Calculated properties

NbMg2LaN4 [Pmn21]; r²SCAN shifted to the HSE06 gap; a-axis refractive index at 589 nm: 2.52; index of refraction for b-polarized light (589 nm): 2.43; n (E ∥ c, λ = 589 nm): 2.45